{"formula": "Na₃TaS₄", "sg": "I-42m", "xc": "HISS", "remark": "doubtful", "hole mass (harmonic mean over directions) [m_e]": 3.250}
{"formula": "AgAuGeO₂", "sg": "C2/c", "case": "lattice parameters set to AgAuSnO₂ values", "xc": "DFT-PBEsol", "remark": "doubtful", "hole mass (harmonic mean over directions) [m_e]": 0.518}
{"formula": "C₄H₈N₁₀O₈", "sg": "P-1", "xc": "r2SCAN+D3(BJ)", "remark": "doubtful", "hole mass (harmonic mean over directions) [m_e]": 6.792}
{"formula": "Zr₂PtS₆", "sg": "C2/m", "case": "6 GPa", "xc": "r2SCAN+D3(BJ)", "hole mass (harmonic mean over directions) [m_e]": 0.478}
{"formula": "Hf₃Pt₂Se₁₀", "sg": "C2/m", "xc": "r2SCAN+D3(BJ)", "hole mass (harmonic mean over directions) [m_e]": 0.595}
{"formula": "ScGaAl₂O₆", "sg": "R3m", "xc": "r2SCAN+D3(BJ)", "hole mass (harmonic mean over directions) [m_e]": 0.967}
{"formula": "BeCu₂GeSeS₃", "sg": "Cm", "xc": "r2SCAN+rVV10", "hole mass (harmonic mean over directions) [m_e]": 0.399, "energy of mixing from BeCu2GeS4 and BeCu2GeSe4 in the I-42m structure [meV/atom]": 4.395}
{"formula": "Pb₂B₂SiO₇", "sg": "P-42₁m", "case": "lattice parameters set to Ca₂B₂SiO₇ values", "xc": "SCAN", "hole mass (harmonic mean over directions) [m_e]": 6.845}